{"compound": "AlSiCN", "space_group": "No. 156", "system": "Cu_i", "method": "the study of a defect (r2SCAN, against HSE06's band edges)", "defect formation energy E_f (EF at midgap, most favorable chemical potentials) [eV]": 4.77, "interstitial incorporation energy of copper from its elemental phase, with the Fermi level at the centre of the band gap [eV]": 4.77}
{"compound": "HgCdSeS", "space_group": "No. 160", "system": "Mg_i", "method": "the study of a defect (r2SCAN, against HSE06's band edges)", "defect formation energy E_f (EF at midgap, most favorable chemical potentials) [eV]": 0.51, "ΔEf of the interstitial (EF at mid-gap, μ of the pure element) [eV]": -2.23}
{"compound": "α-quartz SiO2", "space_group": "No. 154", "system": "Na_i", "method": "the study of a defect (r2SCAN, against HSE06's band edges, with one trapped carrier's self-interaction removed)", "defect formation energy E_f (EF at midgap, most favorable chemical potentials) [eV]": -0.11, "ΔEf of the interstitial (EF at mid-gap, μ of the pure element) [eV]": -1.06}
{"compound": "SrCa2Te2I2", "space_group": "R-3m", "system": "Na on Sr's site", "method": "the study of a defect (r2SCAN+rVV10, against HSE06's band edges, with one trapped carrier's self-interaction removed)", "defect formation energy E_f (EF at midgap, most favorable chemical potentials) [eV]": 0.25}
{"compound": "Li2MgCdTe2Br2", "space_group": "No. 26", "system": "Se_Br", "method": "the study of a defect (r2SCAN, against HSE06's band edges, with one trapped carrier's self-interaction removed)", "defect formation energy E_f (EF at midgap, most favorable chemical potentials) [eV]": -0.11}
{"compound": "stannite-type CuZn2InS4", "system": "Mn_In", "method": "the study of a defect (r2SCAN, against HSE06's band edges)", "defect formation energy E_f (EF at midgap, most favorable chemical potentials) [eV]": 0.08}